r2SCAN run on lead(II) chromate (P21/c, #14) finished: unit cell volume = 352.8 Å³, number of formula units Z = 4, volume per atom = 14.70 Å³
HSE06 run on CsPbF3 (Cmcm) finished: unit cell volume (Z = 8) = 971.2 Å³, volume per atom = 24.28 Å³
PBEsol run on CdBeSe2 (Cm, #8) finished: unit cell volume = 348.6 Å³, number of formula units Z = 4
r2SCAN run on TaSr4P (P4/nmm, #129) finished: unit cell volume = 2560 Å³, number of formula units Z = 10, volume per atom = 42.67 Å³
r2SCAN run on CaMgSb (I4/mmm) finished: unit cell volume (12 atoms) = 321.2 Å³
BEEF-vdW run on RhTi5 (P4/mmm, #123) finished: unit cell volume (6 atoms) = 98.55 Å³, volume per atom = 16.43 Å³
PBEsol run on Zn2Cd2SeTe3 (Pmm2, #25) finished: unit cell volume (8 atoms) = 235.5 Å³, volume per atom = 29.44 Å³
r2SCAN run on HfTa3C2N2 (P3m1) finished: unit cell volume (8 atoms) = 92.60 Å³
PBEsol run on Pb6S2Se3Te (C2/m) finished: unit cell volume = 680.1 Å³, number of formula units Z = 2, volume per atom = 28.34 Å³
RPBE run on GST-124 (I-4m2, #119) finished: unit cell volume (14 atoms) = 479.2 Å³
PBEsol run on hafnium germanate (Pmn21, #31) finished: unit cell volume (12 atoms) = 130.6 Å³, volume per atom = 10.88 Å³
r2SCAN run on HfNa5As3 (P21/c, #14) finished: unit cell volume = 873.7 Å³, number of formula units Z = 4
r2SCAN run on Ge3P4 (P31c, #159) finished: unit cell volume = 617.3 Å³, number of atoms in the cell = 28
SevenNet-l3i5 (machine-learned potential) run on Au3Ag2In2Sb3 (Pm) (remark: doubtful: it relaxed to a cell whose proportions differ from the given one's by over 8%) finished: unit cell volume (Z = 1) = 237.9 Å³
PET-OMAD-S (machine-learned potential) run on MgAg5Ga6 (C2/m) finished: unit cell volume (24 atoms) = 401.2 Å³, volume per atom = 16.72 Å³
PBEsol run on Li2NaKRb4Te4 (I-42m, #121) finished: unit cell volume = 864.1 Å³, number of formula units Z = 2
r2SCAN run on Mg4YLa3 (P4/mmm, #123) finished: unit cell volume = 243.8 Å³, number of atoms in the cell = 8
PET-OMat-S (machine-learned potential) run on IrRh2Co9 (P-62m) finished: unit cell volume = 142.9 Å³, number of formula units Z = 1
PET-OMat-S (machine-learned potential) run on GaIn3P4 (R3m, #160) finished: unit cell volume (hexagonal axes) = 601.1 Å³, number of formula units Z = 3
PBEsol+D3(BJ) run on MgHg2O3 (Cmc21, #36) finished: unit cell volume (Z = 4) = 361.1 Å³
PBEsol run on Mn2C (I4/mcm, #140) finished: unit cell volume (Z = 4) = 100.6 Å³
r2SCAN run on GaAl53N54 (R3) finished: unit cell volume (hexagonal axes) = 3376 Å³, number of atoms in the cell = 324
r2SCAN run on Al2HfSi (I-4m2, #119) finished: unit cell volume = 128.2 Å³, number of atoms in the cell = 8
PBEsol run on Ti2VZrGe2Si6 (C2, #5) finished: unit cell volume = 346.7 Å³, number of atoms in the cell = 24